First-principles data

ScGaTe₃ in Cmc2₁ was studied in AMSET (on r²SCAN's bands), where its electron mobility in the cell equals 108.7 cm2/V·s and its hole drift mobility in the PV cell equals 141.3 cm2/V·s.
Cs3NbCl8 in P63mc was studied in AMSET (on r²SCAN's bands), where its electron mobility in the cell equals 0.1 cm2/V·s and its hole drift mobility in the PV cell equals 0.3 cm2/V·s.
Within AMSET (on r²SCAN's bands), Mg₅Sn₃Ge₂P₁₀ in I4̄ (light: 450, lifetime: 1, gap: HSE06, bands: semilocal) is found to have an electron mobility in the cell of 168.3 cm2/V·s and a hole drift mobility in the PV cell of 118.7 cm2/V·s.
orthorhombic lead(II) oxide was studied in AMSET (on r²SCAN's bands), where its electron mobility in the cell equals 74.8 cm2/V·s and its hole drift mobility in the PV cell equals 2.5 cm2/V·s.